1. Mg2VO3 (P-3m1): Meep, on r²SCAN+U with the gap of HSE06 wire-grid extinction ratio at 248 nm 7.5 dB, wire-grid transmittance at 248 nm 74 %